According to r²SCAN, monoclinic Hg11Cd12CrO24 (space group Cm) (remark: the magnetic order is undecided) has a total magnetic moment of 3.95 μB per formula unit.